DFT results

When hexagonal AgSrP [#194] is calculated with r2SCAN+rVV10, the magnetic moment is 0.00 μB per formula unit.

When trigonal ScCd$_2$NaTe$_4$ [#164] is calculated with r2SCAN, the magnetic moment is 0.00 μB per formula unit.

We ran PBEsol+SOC on V4SnTe8 [F-43m] and found that its magnetic moment is 4.16 μB per formula unit.

We ran r2SCAN+rVV10 on orthorhombic MgCs$_2$H$_4$ [#62] and found that its magnetic moment is 0.00 μB per formula unit.

When orthorhombic MgRbCsGeTe$_4$ [#23] is calculated with r2SCAN+rVV10, the magnetic moment is 0.00 μB per formula unit.

When tetragonal VTl$_2$F$_6$ [#139] is calculated with r2SCAN (remark: the magnetic order is undecided), the magnetic moment is 1.00 μB per formula unit.

When orthorhombic Ni$_5$Mn [#65] is calculated with HSE06, the magnetic moment is 7.60 μB per formula unit.

When Ba8SrAg2 [C2/m] is calculated with r2SCAN, the magnetic moment is 1.49 μB per formula unit.